First-principles data

Compound, Case, Method, Remark, ΔEm for three-dimensional migration [eV]
SnO2, "F migration by the vacancy mechanism, rutile, on O's site, paired with a vacancy of O, charge +1", RPA+ on r²SCAN's orbitals, "The lowest form has the vacancy as far from the guest as the definition allows, so they may repel, and be kept together only by the definition; In r2SCAN, at the highest saddle, a mostly filled level lies 0.13 eV above the host's conduction edge, so with that method's gap the defect may not hold this charge there; r2SCAN's gap at that k-point is only 0.48 eV in one structure, and the RPA is unsure at small gaps; r2SCAN's own value at that k-point differs by 0.89 eV from that with the cell's usual sampling, so the defect's levels disperse or its state differs; this method missed its lab check", 2.67
Si, "cobalt hopping between interstitial positions, diamond-cubic, q = +1, unpaired electrons: 2", HSE06, -, 0.70